Calculated properties

Rb2Ag2ThSe4 (C2/m) / r2SCAN+rVV10 / zz component of the Th electric-field-gradient tensor in its principal axis system 15.2 ×10²¹ V/m² / EFG asymmetry parameter η at the Th site 0.40 / Th NQCC (absolute value) 1143 MHz / highest nuclear quadrupole resonance frequency of thorium 333 MHz
Ca2PdAu3Al4 (P-4m2) / r2SCAN meta-GGA / Pd 4d electron count per atom (filled states) 9.4 / DOS-weighted average of E − E$_F$ over occupied Pd 4d states -3.48 eV / Au 5d electron count per atom (filled states) 9.6 / DOS-weighted average of E − E$_F$ over occupied Au 5d states -5.61 eV / Al 3p electron count per atom (filled states) 2.5 / DOS-weighted average of E − E$_F$ over occupied Al 3p states -3.14 eV
Fe$_2$HfSi$_2$ (Pbcm) / r2SCAN meta-GGA / average vibrational frequency of the hafnium atoms 126 cm^-1 / average vibrational frequency of the iron atoms 220 cm^-1 / average vibrational frequency of the silicon atoms 331 cm^-1
Nb3SBr4Cl3 (P3m1) / r2SCAN+rVV10 / energy above the convex hull 0.0 meV/atom / cohesive energy 4.43 eV atom⁻¹ / density 4.64 g cm⁻³
NpSc$_3$Rb$_3$S$_8$ (R$\bar{3}$m) / r2SCAN+rVV10 / Bader partial charge averaged over Rb sites 0.81 e / Bader partial charge averaged over Sc sites 1.89 e / Bader partial charge averaged over Np sites 2.03 e / Bader partial charge averaged over S sites -1.27 e
W$_{13}$Nb$_3$ (Amm2) / r2SCAN meta-GGA / absorption cross section per unit volume of a small sphere in water from 400 to 700 nm 11 μm²/μm³ / absorption cross section per unit volume of a small sphere in water from 700 to 1350 nm 4.4 μm²/μm³
a-Nb$_{0.5}$Ta$_{0.5}$O$_{2.5}$ / r2SCAN+rVV10 (remark: a learned potential made the glass; this method failed its lab check; its conductivities tend to be low) / AF thermal conductivity at 600 K 0.823 W m⁻¹ K⁻¹
Mg5NiAg4 (P4/mmm) / r2SCAN meta-GGA / calculated energy band gap 0.00 eV